{"compound": "baddeleyite-type hafnium oxide", "system": "Ta-Ca pair (Ta(Hf)–Ca(Hf))", "method": "r2SCAN meta-GGA", "remark": "the host may rearrange around Ca_Hf–Ta_Hf(+1)", "metastable (+1/0) defect level above the top of the valence band [eV]": 0.26}